Simulation summary

Formula  Symmetry  Functional  Result
AlS  C2/m  r2SCAN+rVV10  electron effective mass m* (in-plane) 0.50 mₑ; density of states effective mass for electrons 1.1 mₑ; N_c at room temperature 3e+19 cm^-3; energy separation between the two lowest conduction bands 1.33 eV; effective hole mass 0.64 mₑ; in-plane effective mass of holes 0.45 mₑ
GeSeS  No. 25  r2SCAN+rVV10  electron effective mass m* (in-plane) 0.27 mₑ; density of states effective mass for electrons 0.30 mₑ; N_c at room temperature 4.1e+18 cm^-3; energy separation between the two lowest conduction bands 1.00 eV; effective hole mass 0.72 mₑ; in-plane effective mass of holes 0.48 mₑ
V3SeI7  P1  r2SCAN+U+rVV10  electron effective mass m* (in-plane) 3.3 mₑ; density of states effective mass for electrons 3.5 mₑ; N_c at room temperature 1.7e+20 cm^-3; CB1–CB2 separation within the CBM spin channel 0.07 eV; energy offset to the CBM of the other spin channel 1.41 eV; effective hole mass 2.3 mₑ